First-principles data

TiSe (titanium selenide) (space group P-6m2); MACE-MPA-0 (machine-learned potential); volume of the conventional unit cell (Z = 1): 34.47 Å³; volume per atom: 17.23 Å³
intermetallic Cs3RbAu4 (space group Pmmm); DFT (r2SCAN); unit cell volume: 303.4 Å³; number of formula units Z: 1